Q: What does r2SCAN meta-GGA give for Cu₅Zr₁₂N₁₈ in P6̄2m, hexagonal (remark: the magnetic order is undecided)?
A: The magnetization M is 0.0 μB per atom.

Task: estimate the r2SCAN meta-GGA result for SrMgAl₃ in I4̄m2, tetragonal.
Answer: bulk modulus B 51 GPa

Task: estimate the r2SCAN+rVV10 with HSE06 band edges result for λ-LaBO₃ (011) with a monoclinic Nb₂O₅ (100) overlayer.
Answer: valence band step from LaBO₃ to Nb₂O₅ -1.49 eV and conduction band step from LaBO₃ to Nb₂O₅ -4.12 eV

Q: What does r2SCAN+rVV10 give for the rhombohedral RbHoO₂ (0001)/hexagonal Si₃N₄ (112̄0) interface?
A: The work of separation (WoS) is 0.769 J/m^2, the d_min (film–substrate) is 2.96 Å and the potential step due to the interface dipole is -6.23 eV.